DFT results

Task: estimate the PBEsol result for La₃Al₁₅Hf₅O₃₇ (Cc) (remark: doubtful: the cell isn't fully relaxed).
Answer: unit cell volume (240 atoms) 2639 Å³ and volume per atom 10.99 Å³

Q: What does rigid-ion Morse (force field) give for Ba₃Ti₂SnO₉ (Cmm2) (remark: doubtful)?
A: The cell volume (30 atoms) is 396.6 Å³.

Task: estimate the r2SCAN+rVV10 result for Pb₅CdS₃Te₃ (P3m1).
Answer: conventional cell volume 347.2 Å³ and number of formula units Z 1

Q: What does r²SCAN give for CaAgTe₂ (P2₁)?
A: The unit cell volume (Z = 12) is 1490 Å³ and the volume per atom is 31.04 Å³.

Q: What does r²SCAN give for TaSi₂ (I4/mmm)?
A: The volume of the conventional unit cell (6 atoms) is 87.00 Å³.

Task: estimate the LDA result for Ti₂Ta₃Mo₄ (I4/mmm).
Answer: cell volume V 281.9 Å³ and number of atoms in the cell 18

Q: What does MACE-MPA-0 (machine-learned potential) give for Pd₃Cu₂ (R3̄m)?
A: The cell volume V (hexagonal axes, 15 atoms) is 213.6 Å³.

Task: estimate the PET-MAD-S 1.6 (machine-learned potential) result for Ti₃Mo₃Au₂ (R32).
Answer: unit-cell volume (hexagonal axes) 381.4 Å³ and number of formula units Z 3

Q: What does r²SCAN give for ZrPtZn (Cmcm)?
A: The unit cell volume is 208.5 Å³ and the number of formula units Z is 4.

Q: What does MACE-MPA-0 (machine-learned potential) give for Ba₃SnTa₂O₉ (P6₃/mmc)?
A: The cell volume (30 atoms) is 508.5 Å³ and the volume per atom is 16.95 Å³.

Task: estimate the r2SCAN+rVV10 result for Cs₂Cd₂SeS₂ (C2/m).
Answer: conventional cell volume (14 atoms) 450.2 Å³

Task: estimate the HSE06 result for Sr16AcBi8Sc7O48 (P-1).
Answer: unit cell volume (Z = 1) 1122 Å³